Compound & Symmetry & Method & Result \\
\hline
SrCa2RhO6 (strontium calcium rhodium oxide) & P2_1/c & DFT (r2SCAN) & dE_g/dP 3.4 meV/GPa; computed band gap volume deformation potential -0.36 eV; computed derivative of the smallest direct gap with respect to ln V -0.36 eV; d ln M/d ln V 0.12; bulk modulus of elasticity 105 GPa \\
CaLa2SnO6 (calcium lanthanum tin oxide) & R-3 & DFT (r2SCAN) & dE_g/dP 62.4 meV/GPa; computed band gap volume deformation potential -6.82 eV; bulk modulus of elasticity 109 GPa \\